Calculated properties

Ni₇Zn₂Ga₃ (space group Fmmm)
functional: r2SCAN meta-GGA
average Bader charge of Ni: -0.22 e
average Bader charge of Zn: 0.26 e
average Bader charge of Ga: 0.34 e

Sr₂Pb₂CuFeO₆ (space group Pmc2₁)
functional: r²SCAN+U
average Bader charge of Sr: 1.61 e
average Bader charge of Pb: 1.16 e
average Bader charge of Cu: 0.54 e
average Bader charge of Fe: 1.88 e
average Bader charge of O: -1.32 e

Sr₂InSnN (space group P2₁/m)
functional: r²SCAN+rVV10
average Bader charge of Sr: 1.42 e
average Bader charge of In: 0.16 e
average Bader charge of Sn: -1.22 e
average Bader charge of N: -1.77 e

MgAs₂O₄ (space group P4₂/mbc)
functional: r2SCAN meta-GGA
average Bader charge of Mg: 1.76 e
average Bader charge of As: 1.79 e
average Bader charge of O: -1.34 e

Pd₈Se (space group I4/mmm)
functional: r2SCAN meta-GGA
average Bader charge of Pd: 0.01 e
average Bader charge of Se: -0.05 e

HfZr₂Pd₄As₄ (space group Pm)
functional: r2SCAN meta-GGA
average Bader charge of Hf: 1.71 e
average Bader charge of Zr: 1.70 e
average Bader charge of Pd: -0.46 e
average Bader charge of As: -0.81 e

La4N2Te3 (space group C2/m)
functional: r²SCAN+rVV10
average Bader charge of La: 1.78 e
average Bader charge of N: -1.67 e
average Bader charge of Te: -1.26 e

SmTl (space group P4/mmm)
functional: r2SCAN meta-GGA
average Bader charge of Sm: 1.25 e
average Bader charge of Tl: -1.25 e

NaMnCl₄ (space group C2/c)
functional: r²SCAN+U+rVV10
average Bader charge of Na: 0.88 e
average Bader charge of Mn: 1.60 e
average Bader charge of Cl: -0.62 e

Mg₄PdGa₃ (space group P4/mmm)
functional: r2SCAN meta-GGA
average Bader charge of Mg: 1.57 e
average Bader charge of Pd: -1.98 e
average Bader charge of Ga: -1.43 e

Nd₂(XeF₂)₅(AsF₆)₆ (space group C2/m)
functional: r²SCAN+rVV10
average Bader charge of Nd: 2.50 e
average Bader charge of As: 3.27 e
average Bader charge of Xe: 1.32 e
average Bader charge of F: -0.68 e

Li₅ReO₆ (space group C2/m)
functional: r2SCAN meta-GGA
average Bader charge of Li: 0.90 e
average Bader charge of Re: 3.10 e
average Bader charge of O: -1.27 e

Ge(SeO3)2 (space group P21/c)
functional: r2SCAN meta-GGA
average Bader charge of Ge: 2.59 e
average Bader charge of Se: 2.14 e
average Bader charge of O: -1.15 e

RbLi₂Mg₂F₇ (space group I4/mmm)
functional: r2SCAN meta-GGA
average Bader charge of Rb: 0.89 e
average Bader charge of Li: 0.92 e
average Bader charge of Mg: 1.79 e
average Bader charge of F: -0.90 e

Tl2AuCl4 (space group P4/mmm)
functional: r²SCAN+rVV10
average Bader charge of Tl: 0.76 e
average Bader charge of Au: 0.63 e
average Bader charge of Cl: -0.54 e

Zn2Mo3O8 (space group P63mc)
functional: r²SCAN+U
average Bader charge of Zn: 1.40 e
average Bader charge of Mo: 2.16 e
average Bader charge of O: -1.16 e

TaSbSe₄ (space group C2/m)
functional: r²SCAN+rVV10
average Bader charge of Ta: 1.89 e
average Bader charge of Sb: 1.10 e
average Bader charge of Se: -0.75 e

BaSrCa₂S₄ (space group Imma)
functional: r²SCAN+rVV10
average Bader charge of Ba: 1.42 e
average Bader charge of Sr: 1.52 e
average Bader charge of Ca: 1.53 e
average Bader charge of S: -1.50 e

Rh₃Ir₂Zn (space group P4/mmm)
functional: r2SCAN meta-GGA
average Bader charge of Rh: -0.07 e
average Bader charge of Ir: -0.08 e
average Bader charge of Zn: 0.38 e

CuCr₄SnSe₈ (space group F4̄3m)
functional: r2SCAN meta-GGA
average Bader charge of Cu: 0.48 e
average Bader charge of Cr: 1.25 e
average Bader charge of Sn: 1.11 e
average Bader charge of Se: -0.82 e

Ag₂CuCdCl₆ (space group P1)
functional: r²SCAN+U
average Bader charge of Ag: 0.64 e
average Bader charge of Cu: 1.01 e
average Bader charge of Cd: 1.23 e
average Bader charge of Cl: -0.59 e

Fe₂Ni₃Ir (space group P2₁/m)
functional: r2SCAN meta-GGA
average Bader charge of Fe: 0.57 e
average Bader charge of Ni: -0.08 e
average Bader charge of Ir: -0.88 e

K₃Sc₃HfTe₈ (space group R3̄m)
functional: r²SCAN+rVV10
average Bader charge of K: 0.79 e
average Bader charge of Sc: 1.71 e
average Bader charge of Hf: 1.90 e
average Bader charge of Te: -1.18 e

Sr₂IrNbO₆ (space group P2₁/m)
functional: r2SCAN meta-GGA
average Bader charge of Sr: 1.63 e
average Bader charge of Ir: 1.51 e
average Bader charge of Nb: 2.76 e
average Bader charge of O: -1.26 e

perovskite KZnF3 (space group Pm-3m)
functional: r2SCAN meta-GGA
average Bader charge of K: 0.90 e
average Bader charge of Zn: 1.52 e
average Bader charge of F: -0.80 e

NpCuPO (space group P4/nmm)
functional: r2SCAN meta-GGA
average Bader charge of Np: 2.12 e
average Bader charge of Cu: 0.23 e
average Bader charge of P: -1.08 e
average Bader charge of O: -1.27 e

C21H28Cl6O3 (space group P1)
functional: r²SCAN+rVV10
average Bader charge of C: 0.13 e
average Bader charge of H: 0.07 e
average Bader charge of O: -1.19 e
average Bader charge of Cl: -0.19 e

La3AgZn8 (space group R3m)
functional: r2SCAN meta-GGA
average Bader charge of La: 1.19 e
average Bader charge of Ag: -0.36 e
average Bader charge of Zn: -0.40 e

Ta4Nb2Si3C3 (space group C2/c)
functional: r2SCAN meta-GGA
average Bader charge of Ta: 1.47 e
average Bader charge of Nb: 1.34 e
average Bader charge of Si: -0.94 e
average Bader charge of C: -1.92 e

Zr₄MnPd₃ (space group P4/mmm)
functional: r2SCAN meta-GGA
average Bader charge of Zr: 1.33 e
average Bader charge of Mn: -0.87 e
average Bader charge of Pd: -1.48 e

TlZnCrSe₃ (space group P2₁/m)
functional: r2SCAN meta-GGA
average Bader charge of Tl: 0.62 e
average Bader charge of Zn: 0.76 e
average Bader charge of Cr: 1.26 e
average Bader charge of Se: -0.88 e

Tl₂Pb₂NpO₆ (space group C2/m)
functional: r²SCAN+U
average Bader charge of Tl: 0.73 e
average Bader charge of Pb: 1.33 e
average Bader charge of Np: 2.75 e
average Bader charge of O: -1.15 e